Q: What does DFT (r2SCAN) give for the (112) surface of LiNiRhSb (lithium nickel rhodium antimonide) (P4/nmm, tetragonal) (spin-restricted)?
A: The surface energy is 1.01 J/m2.

Task: estimate the DFT (r2SCAN) result for TlNbTeO6 (121) (Ima2, orthorhombic).
Answer: surface energy 0.93 J/m2

Q: What does r2SCAN+rVV10 give for the (11-20) surface of NaScS2 (sodium scandium sulfide) (R-3m, rhombohedral) (3.7 Å thick)?
A: The surface energy is 0.75 J/m2.

Task: estimate the DFT (r2SCAN) result for the (11-22) surface of SrAlSi (P-6m2).
Answer: surface energy 0.84 J/m2